Computed values

According to r2SCAN with HSE06 band edges, Al at the Si position in Na$_{2}$MgSi$_{5}$O$_{12}$ pyroxene (Wyckoff position 2f (0.5, 0.85, 0.25), growth conditions most favorable for the defect) (remark: further charges may be stable) has a defect formation energy with E$_{F}$ halfway between the VBM and CBM of -1.04 eV.

According to r2SCAN with HSE06 band edges, Co on Zn's site in Zn8TeSe7 (space group F-43m) (site 16e at 0.13 0.13 0.13, in the growth that favours it most) has a defect formation energy with E$_{F}$ halfway between the VBM and CBM of 0.19 eV.

At the r2SCAN with HSE06 band edges level, Ba at the K position in K$_{3}$MnCrO$_{8}$ (space group R3m, rhombohedral) (lattice site 3a (0 0 0.19), host decomposition products as atomic reservoirs) (remark: further charges may be stable; Its formation energy is below zero at every Fermi level, so either the crystal takes up this defect in bulk, or a competing phase that would limit it isn't listed) shows a defect formation energy with E$_{F}$ halfway between the VBM and CBM of -0.60 eV.

According to r2SCAN with HSE06 band edges, C on O's site in Ba5Pt2O9 (space group P321) (site 3f at 0.15 0 0.5, in the growth that favours it most) has a defect formation energy with E$_{F}$ halfway between the VBM and CBM of 7.60 eV.